According to DFT-PBEsol, tetragonal MoIrCo6 (space group P4/mmm, No. 123) (remark: doubtful; another spin order may be lower) has a total spin moment of 4.54 μB per formula unit.

According to DFT (r2SCAN), cubic antiperovskite Ba3SbN (space group Pm-3m) has a total spin moment of 0.00 μB per formula unit.

At the r2SCAN+rVV10 level, tetragonal Cd5Se4S (space group I-4, No. 82) shows a total spin moment of 0.00 μB per formula unit.

At the DFT (r2SCAN) level, orthorhombic YCo2Ge (space group Pnma, No. 62) shows a total spin moment of 0.00 μB per formula unit.

At the DFT (r2SCAN) level, orthorhombic La2Cu2Ag (space group Cmmm, No. 65) shows a total spin moment of 0.00 μB per formula unit.

According to hybrid DFT (HSE06), rhombohedral NaAsF6 (space group R-3, No. 148) has a total spin moment of 0.00 μB per formula unit.

According to DFT-PBEsol, cubic TaFe4Cd (space group F-43m, No. 216) (remark: another spin order may be lower) has a total spin moment of 5.94 μB per formula unit.

At the vdW-DF-C09 level, hexagonal CrVS4 (space group P-6m2, No. 187) shows a total spin moment of 0.40 μB per formula unit.

According to DFT (r2SCAN), FeCr2Se4 (space group C2/m) (remark: other calculations of this phase find no net moment) has a total spin moment of 10.00 μB per formula unit.

According to DFT (r2SCAN), monoclinic CsLi2(OH)3 (space group P21/m, No. 11) has a total spin moment of 0.00 μB per formula unit.

At the DFT-PBE level, rhombohedral NiPt (space group R-3m, No. 166) shows a total spin moment of 1.00 μB per formula unit.

According to DFT-PBEsol, Gd2Au2GaP (space group P-6m2) (remark: another spin order may be lower) has a total spin moment of 14.26 μB per formula unit.

According to DFT-PBEsol, trigonal Nd2CuAgPb2 (space group P3m1, No. 156) (remark: 4f moments left out) has a total spin moment of 0.00 μB per formula unit.

At the DFT (r2SCAN) level, trigonal SnTc2Br6 (space group P3, No. 143) shows a total spin moment of 0.00 μB per formula unit.

At the r2SCAN+U level, triclinic Na9Ni5Sn5O19 (space group P1, No. 1) shows a total spin moment of 0.00 μB per formula unit.

At the DFT (r2SCAN) level, cubic U2Rh6B (space group Fm-3m, No. 225) shows a total spin moment of 1.75 μB per formula unit.

According to DFT (r2SCAN), monoclinic Zr4Cu2In5 (space group P2/m, No. 10) has a total spin moment of 0.00 μB per formula unit.

According to DFT (LDA), orthorhombic TiCrSi4C6 (space group Pmm2, No. 25) has a total spin moment of 0.00 μB per formula unit.

According to r2SCAN+U, rhombohedral NaBaTi4VTcO14 (space group R3, No. 146) has a total spin moment of 0.00 μB per formula unit.

At the r2SCAN+rVV10 level, orthorhombic Li6AsTeI (space group Cmcm, No. 63) shows a total spin moment of 0.00 μB per formula unit.

According to hybrid DFT (HSE06), trigonal KSb3O8 (space group P-3m1, No. 164) has a total spin moment of 0.00 μB per formula unit.

At the r2SCAN+rVV10 level, LuMg2AlTe5 (space group P-3m1) shows a total spin moment of 0.00 μB per formula unit.

At the DFT (r2SCAN) level, monoclinic Tl4WO5 (space group Cc, No. 9) shows a total spin moment of 0.00 μB per formula unit.

At the r2SCAN+U level, RbCr3TeO8 (space group C2/m) shows a total spin moment of 0.00 μB per formula unit.